Simulation summary

PET-OMat-S (machine-learned potential) run on Ca3CrN3 (Cmcm, orthorhombic) finished: volume of the conventional unit cell = 436.9 Å³, number of formula units Z = 4
PET-OMat-S (machine-learned potential) run on CaNi2Ge2 (I4/mmm, tetragonal) finished: unit-cell volume (Z = 2) = 167.6 Å³, volume per atom = 16.76 Å³
r2SCAN+rVV10 run on ZrHfSe2Te2 (P2/m, monoclinic) finished: conventional cell volume = 170.5 Å³, number of formula units Z = 1
LDA run on ZrHfO4 (I-4m2, tetragonal) finished: cell volume = 163.8 Å³, number of atoms in the cell = 12, volume per atom = 13.65 Å³